Computed values

compound	symmetry	functional	result
Al8Te3Se3S2	Pm	PBE+D3	volume of the conventional unit cell (16 atoms) 435.2 Å³
tetragonal intermetallic CrRh$_2$Pb	I4/mmm	MACE-MPA-0 (machine-learned potential)	volume of the conventional unit cell (Z = 2) 131.5 Å³
triclinic scandium gallium aluminum nitride Sc$_2$GaAlN$_4$	P1	PET-MAD-S 1.6 (machine-learned potential)	volume of the conventional unit cell 81.07 Å³; number of formula units Z 1
Ba3Zn3Bi4	Pnna	r2SCAN meta-GGA	volume of the conventional unit cell (Z = 4) 1364 Å³; volume per atom 34.10 Å³
tetragonal intermetallic CrAu$_3$	I4/mmm	DFT (PBEsol)	volume of the conventional unit cell 262.3 Å³; number of formula units Z 4; volume per atom 16.39 Å³
rhombohedral calcium palladium oxide CaPdO$_3$	R$\bar{3}$	r2SCAN meta-GGA	volume of the conventional unit cell (hexagonal axes, Z = 6) 376.2 Å³
trigonal SbS	P$\bar{3}$m1	r2SCAN+D4	volume of the conventional unit cell (Z = 6) 312.5 Å³
CsCl-type GaRu	-	PET-OMat-S (machine-learned potential)	volume of the conventional unit cell 27.85 Å³; number of formula units Z 1; volume per atom 13.92 Å³
La2Mg4RhAu	Amm2	r2SCAN meta-GGA	volume of the conventional unit cell (Z = 2) 383.5 Å³
Sn3Bi6Sb2As	C2/m	DFT (PBEsol)	volume of the conventional unit cell (Z = 2) 721.2 Å³
B3Al5Sb7As	R3m	r2SCAN meta-GGA	volume of the conventional unit cell (hexagonal axes) 1174 Å³; number of formula units Z 3
hexagonal intermetallic RbZnBi	P$\bar{6}$m2	r2SCAN meta-GGA	volume of the conventional unit cell (3 atoms) 108.9 Å³
rhombohedral BiSnSbSe$_4$	R3m	r2SCAN+rVV10	volume of the conventional unit cell (hexagonal axes) 560.7 Å³; number of atoms in the cell 21
hexagonal intermetallic Ni$_3$Al$_2$	P6$_3$/mmc	r2SCAN meta-GGA	volume of the conventional unit cell (20 atoms) 251.8 Å³
rhombohedral Bi$_2$SiTe$_4$	R$\bar{3}$m	rev-vdW-DF2	volume of the conventional unit cell (hexagonal axes, 21 atoms) 668.6 Å³
monoclinic lead cadmium tin sulfide Pb$_5$CdSn$_2$S$_8$	Cm	r2SCAN meta-GGA	volume of the conventional unit cell 820.7 Å³; number of formula units Z 2
BaLuMn2O6	P4/mmm	OFR2	volume of the conventional unit cell 112.0 Å³; number of atoms in the cell 10
tetragonal lanthanum copper titanium oxide LaCuTi$_2$O$_6$	P4/mmm	r2SCAN+D3(BJ)	volume of the conventional unit cell (Z = 1) 114.5 Å³
orthorhombic magnesium zinc oxide MgZn$_2$O$_3$	Cmc2$_1$	DFT (PBEsol)	volume of the conventional unit cell 284.6 Å³; number of atoms in the cell 24
rhombohedral YCaO$_2$F	R3m	r2SCAN meta-GGA	volume of the conventional unit cell (hexagonal axes) 228.6 Å³; number of atoms in the cell 15; volume per atom 15.24 Å³
cubic lithium scandium iridium phosphide LiScIrP	F$\bar{4}$3m	WC	volume of the conventional unit cell (Z = 4) 221.3 Å³; volume per atom 13.83 Å³
RbLi2As	R-3m, #166	DFT-LDA	volume of the conventional unit cell (hexagonal axes, Z = 3) 284.0 Å³
triclinic BaBeO$_4$H$_4$	P$\bar{1}$	r2SCAN+rVV10	volume of the conventional unit cell (Z = 2) 193.4 Å³
tetragonal intermetallic Ti$_2$Sn	I4/mmm	HISS	volume of the conventional unit cell 106.7 Å³; number of formula units Z 2; volume per atom 17.78 Å³
monoclinic tin molybdenum selenide SnMo$_2$Se$_5$	P2$_1$/m	r2SCAN+rVV10	volume of the conventional unit cell (16 atoms) 392.2 Å³
gray As	R-3m	AM05	volume of the conventional unit cell (hexagonal axes, 6 atoms) 132.1 Å³
orthorhombic Ge$_2$As$_2$O	Cmc2$_1$	vdW-DF3-opt2	volume of the conventional unit cell 420.8 Å³; number of formula units Z 4
MgSnO3	C2/m	r2SCAN meta-GGA	volume of the conventional unit cell (Z = 4) 235.8 Å³
hexagonal intermetallic Sm$_3$Sc$_3$IrPd$_2$	P$\bar{6}$2m	r2SCAN meta-GGA	volume of the conventional unit cell 208.1 Å³; number of formula units Z 1
tetragonal intermetallic MgLaY	I4mm	SOGGA	volume of the conventional unit cell 704.7 Å³; number of atoms in the cell 24; volume per atom 29.36 Å³
LiHfIrPb	F-43m	PET-OMat-S (machine-learned potential)	volume of the conventional unit cell (16 atoms) 281.1 Å³
rhombohedral Na$_2$CaC$_2$O$_6$	R$\bar{3}$	r2SCAN meta-GGA	volume of the conventional unit cell (hexagonal axes, Z = 3) 393.7 Å³